{"compound": "GaAl3O6", "space_group": "R-3", "system": "Cl on O's site, site 18f at 0.0 0.31 0.13", "method": "r²SCAN with HSE06 band edges", "number of unpaired electrons in the +1 charge state": 0.00, "number of unpaired electrons in the 0 charge state": 1, "number of unpaired electrons in the -1 charge state": 0.00}